Computed values

We ran r2SCAN on tetragonal LaBe2C2 (lanthanum beryllium carbide) (P4/mbm, no. 127) and found that its volume of the conventional unit cell (Z = 2) is 131.2 Å³.
When Ti3Mo3Sb2 (R32) is calculated with r2SCAN, the volume of the unit cell (hexagonal axes, 24 atoms) is 399.8 Å³ and the volume per atom is 16.66 Å³.
We ran HSE12s on cubic Co3Si (cobalt silicide) (Pm-3m, no. 221) and found that its conventional cell volume (Z = 1) is 47.32 Å³ and its volume per atom is 11.83 Å³.
When trigonal LuScN2 (lutetium scandium nitride) (P3m1, no. 156) is calculated with r2SCAN+SOC, the volume of the unit cell is 147.7 Å³ and the number of formula units Z is 3.
When Zr2Ga (I4/mcm) is calculated with HSE06, the volume of the conventional unit cell (12 atoms) is 243.9 Å³ and the volume per atom is 20.33 Å³.
We ran PBEsol on SnSi11 (C222) and found that its conventional cell volume (24 atoms) is 384.9 Å³ and its volume per atom is 16.04 Å³.
When rhombohedral intermetallic Mg4PdAu2 (R-3m, no. 166) is calculated with SOGGA, the conventional cell volume (hexagonal axes, Z = 3) is 382.8 Å³ and the volume per atom is 18.23 Å³.
We ran r2SCAN on orthorhombic Y2MoO5 (yttrium molybdenum oxide) (Immm, no. 71) and found that its conventional cell volume (Z = 2) is 204.0 Å³.
When orthorhombic Mg2 S2 Se1 Zn1 (Cmc21, no. 36) is calculated with HSE12, the conventional cell volume (24 atoms) is 547.5 Å³ and the volume per atom is 22.81 Å³.
We ran HSE06 on BaPt4Au (P-6m2) and found that its unit-cell volume (Z = 1) is 118.4 Å³.
We ran r2SCAN+rVV10 on Ta2PdS5 (Cmcm) and found that its cell volume V is 660.2 Å³ and its number of formula units Z is 4.
We ran PBEsol on monoclinic Al1 Ga1 Ge2 O7 (Cc, no. 9) and found that its conventional cell volume (Z = 4) is 520.9 Å³.
When Ta2NbAsP2 (Cc) is calculated with LDA, the unit cell volume (24 atoms) is 379.7 Å³ and the volume per atom is 15.82 Å³.
When orthorhombic intermetallic TaMoRhPt (Pmmm, no. 47) is calculated with LDA, the unit cell volume (4 atoms) is 59.04 Å³.
We ran MACE-MPA-0+D3(BJ) (machine-learned potential) on Hf3Zr2S10 (P-3m1) and found that its conventional cell volume (15 atoms) is 326.9 Å³ and its volume per atom is 21.79 Å³.
We ran vdW-DF-cx on Ba2Ir2SO3 (Pm) and found that its volume of the conventional unit cell (8 atoms) is 150.0 Å³.